Calculated properties

Crystal, Space group, Method, Result
BaPdGe3, I4mm, DFT (r2SCAN), volume of the conventional unit cell (10 atoms) 218.4 Å³; volume per atom 21.84 Å³
Ni2Rh2Zn, I4/mmm, DFT (r2SCAN), volume of the conventional unit cell 125.1 Å³; number of formula units Z 2; volume per atom 12.51 Å³
orthorhombic BiNbO4, -, MACE-MPA-0+D3(BJ) (machine-learned potential), volume of the conventional unit cell (Z = 4) 341.3 Å³
ordered LaP0.5As0.5, "P4/mmm, tetragonal", DFT (r2SCAN), volume of the conventional unit cell (4 atoms) 115.3 Å³
Ta3Mo2Pd, "P4/mmm, tetragonal", DFT (r2SCAN), volume of the conventional unit cell 99.96 Å³; number of formula units Z 1
SrMgCdP2, "Cm, monoclinic", DFT (PBEsol), volume of the conventional unit cell (30 atoms) 686.1 Å³; volume per atom 22.87 Å³
ScHf4Fe5, "P4/mmm, tetragonal", MACE-MPA-0 (machine-learned potential), volume of the conventional unit cell 154.2 Å³; number of formula units Z 1; volume per atom 15.42 Å³
Ca2ScN3, "Immm, orthorhombic", MACE-MPA-0 (machine-learned potential), volume of the conventional unit cell (12 atoms) 167.7 Å³
BaAu2VSe4, "I222, orthorhombic", DFT (PBEsol), volume of the conventional unit cell (Z = 2) 414.2 Å³
Dy2Mo3Si4, P21/c, DFT (r2SCAN), volume of the conventional unit cell 300.4 Å³; number of formula units Z 2
VCr2, I4/mmm, revTPSS, volume of the conventional unit cell (Z = 2) 69.90 Å³; volume per atom 11.65 Å³
HfVF6, Fm-3m, DFT (PBEsol), volume of the conventional unit cell (32 atoms) 527.5 Å³